Crystal & Symmetry & System & Theory & Remark & Result \\
\hline
gamma-tellurium dioxide & - & iron incorporated on the tellurium sublattice, at the allowed chemical potentials that minimize its formation energy & r2SCAN with HSE06 band edges & - & formation energy (charge -1, Fermi level at VBM) 3.49 eV; formation energy (charge -2, Fermi level at VBM) 6.41 eV; formation energy (charge -3, Fermi level at VBM) 10.38 eV \\
gallium selenide (GaSe₂) & P1, No. 1 & nitrogen incorporated on the selenium sublattice, Wyck. 1a, frac. coords. 0.5 0.89 0.24, most defect-favoring growth limit & r2SCAN+rVV10 with HSE06 band edges & further charges may be stable & formation energy (charge -1, Fermi level at VBM) 3.36 eV \\
silver magnesium gallium selenide (AgMgGaSe₃) & Cm, No. 8 & vanadium incorporated on the magnesium sublattice, at the allowed chemical potentials that minimize its formation energy & r2SCAN+rVV10 with HSE06 band edges & - & formation energy (charge +1, Fermi level at VBM) 0.47 eV; formation energy (charge 0, Fermi level at VBM) 1.15 eV; formation energy (charge -1, Fermi level at VBM) 3.21 eV \\
hafnium tin oxide (Hf₃SnO₈) & P2, No. 3 & hafnium interstitial, at the allowed chemical potentials that minimize its formation energy & r2SCAN with HSE06 band edges & further charges may be stable & formation energy (charge +3, Fermi level at VBM) -4.46 eV; formation energy (charge +2, Fermi level at VBM) -1.70 eV \\
AlTaO4 & C2/m & O vacancy, site 4i at 0.14 0 0.03, in the growth that favours it most & r2SCAN with HSE06 band edges & further charges may be stable & formation energy (charge +2, Fermi level at VBM) -5.31 eV; formation energy (charge +1, Fermi level at VBM) -1.44 eV; formation energy (charge 0, Fermi level at VBM) 2.76 eV; formation energy (charge -1, Fermi level at VBM) 7.85 eV \\
Mg₂B₂₄C & P4̄n2, No. 118 & nitrogen incorporated on the carbon sublattice, at the allowed chemical potentials that minimize its formation energy & r2SCAN with HSE06 band edges & - & formation energy (charge +1, Fermi level at VBM) -0.41 eV; formation energy (charge 0, Fermi level at VBM) 2.92 eV; formation energy (charge -1, Fermi level at VBM) 6.60 eV \\
BeSiAsP & Cc, No. 9 & aluminum incorporated on the beryllium sublattice, at the allowed chemical potentials that minimize its formation energy & r2SCAN with HSE06 band edges & - & formation energy (charge +1, Fermi level at VBM) -0.40 eV; formation energy (charge 0, Fermi level at VBM) 1.27 eV \\
Sr4As2O & I4/mmm & O vacancy, in the growth that favours it most & r2SCAN+rVV10 with HSE06 band edges & further charges may be stable & formation energy (charge +2, Fermi level at VBM) -0.91 eV; formation energy (charge +1, Fermi level at VBM) -0.87 eV; formation energy (charge 0, Fermi level at VBM) 0.71 eV \\
monoclinic hafnium oxide & P2₁/c, No. 14 & silicon interstitial, at the allowed chemical potentials that minimize its formation energy & r2SCAN with HSE06 band edges & further charges may be stable & formation energy (charge +4, Fermi level at VBM) -9.70 eV; formation energy (charge +3, Fermi level at VBM) -5.84 eV; formation energy (charge +2, Fermi level at VBM) -3.33 eV; formation energy (charge 0, Fermi level at VBM) 5.77 eV \\
lead zirconium titanium oxide (Pb₃ZrTi₂O₉) & Pmm2, No. 25 & hydrogen interstitial, at the allowed chemical potentials that minimize its formation energy & r2SCAN with HSE06 band edges & - & formation energy (charge +1, Fermi level at VBM) -1.17 eV; formation energy (charge -1, Fermi level at VBM) 4.28 eV \\
GeSiS₃ & P2₁/c, No. 14 & fluorine incorporated on the sulfur sublattice, Wyckoff position 4e (0.05, 0.66, 0.9), at the chemical potential limit most favorable to the defect & r2SCAN+rVV10 with HSE06 band edges & further charges may be stable & formation energy (charge +1, Fermi level at VBM) -0.40 eV; formation energy (charge 0, Fermi level at VBM) 1.65 eV; formation energy (charge -1, Fermi level at VBM) 3.56 eV \\
aluminum tin selenide (Al₄SnSe₇) & Pc, No. 7 & fluorine incorporated on the selenium sublattice, Wyck. 2a, frac. coords. 0.37 0.42 0.69, most defect-favoring growth limit & r2SCAN+rVV10 with HSE06 band edges & further charges may be stable & formation energy (charge +1, Fermi level at VBM) -0.21 eV; formation energy (charge -1, Fermi level at VBM) 4.34 eV \\